Computed values

Q: What does HSE06+SOC give for holes in Ba₂CaP₂O₈ [C2/m] (remark: The holes are so heavy that they may hop rather than move in bands, which the calculation assumes)?
A: The highest power factor over relaxation time (300 K) is 11 ×10¹⁰ W/(m K² s), the highest power factor over relaxation time (600 K) is 14 ×10¹⁰ W/(m K² s) and the highest power factor over relaxation time (900 K) is 15 ×10¹⁰ W/(m K² s).

Q: What does DFT-r2SCAN give for RuTm₃ [Pnma]?
A: The wavelength (dip in reflectance) is 740 nm and the reflectance (dip in reflectance) is 51 %.

Q: What does optB88-vdW give for beryllium nitride (Be₃N₂) [P6₃/mmc] (+3% biaxial strain parallel to (0001))?
A: The electron effective mass is 0.36 m_e.

Q: What does HSE06, with r²SCAN's spin-orbit correction give for Zn₄MgTe₄Se [R3m] (light: 520, lifetime: 1, gap: HSE06, bands: semilocal)?
A: The computed band gap in the cell is 2.17 eV.

Task: estimate the DFT-r2SCAN result for InTi₄PN₂ [P6̄m2].
Answer: field gradient Vzz (N) -0.01 ×10²¹ V/m²

Task: estimate the DFT-r2SCAN result for CuPd₁₄Ti [P4/mmm].
Answer: mean Bader basin volume (Ti) 9.3 Å³, mean Bader basin volume (Pd) 15.3 Å³ and mean Bader basin volume (Cu) 11.2 Å³

Task: estimate the DFT-HSE06 result for η-Sn₄Au [Ccce] (uniaxially strained by +3% along [100]) (remark: doubtful).
Answer: energy relative to the unstrained cell 4.629 meV/atom

Task: estimate the DFT-r2SCAN result for Tl₁₃Na₃K₈ [R3̄m].
Answer: bulk modulus 16 GPa